r2SCAN+U predicts that NaLiMnO3 (#12) has an average volume of sodium atoms by Bader partitioning of 7.0 Å³, an average volume of lithium atoms by Bader partitioning of 3.0 Å³, an average volume of manganese atoms by Bader partitioning of 6.7 Å³ and an average volume of oxygen atoms by Bader partitioning of 13.0 Å³.

DFT-r2SCAN gives Y(SeO3)F (#14) (at 600 K) a phononic part of the thermal conductivity for heat flow along the crystallographic a axis of 2.0 W/(m·K), a κL along b of 1.6 W/(m·K) and a lattice thermal conductivity along [001] of 1.6 W/(m·K).